DFT (PBE) run on hexagonal tungsten phosphide (space group P63mc) finished: conventional cell volume = 65.66 Å³, number of formula units Z = 2
DFT (PBE) run on Nd6NiGe2S14 (space group P3) finished: conventional cell volume (Z = 1) = 520.0 Å³